Calculated properties

Task: estimate the LDA result for cubic Na$_{2}$S.
Answer: wavenumber of the lowest-lying optical phonon at the Brillouin zone centre (negative if imaginary) 198.5 cm^-1, average linear thermal expansion coefficient at room temperature 23.47 ×10⁻⁶ K⁻¹, heat-capacity-weighted average of the mode Grüneisen parameters at room temperature 1.328, C$_{P}$(T = 300 K) 72.03 J/(mol K) and 298.15 K entropy 92.28 J/(mol K)
In experiments on Na2S (Fm-3m), the heat capacity is 79 J/(mol K) (298 K) and the standard entropy is 97.1 J/(mol K) (298 K).

Q: What does PBEsol+DMFT give for MnFe$_{3}$Si$_{4}$ (space group R3, #146) (+1.6% biaxial strain in the (0001) plane, other dimensions held)?
A: The linear specific heat coefficient γ is 31.912 mJ/(mol K²).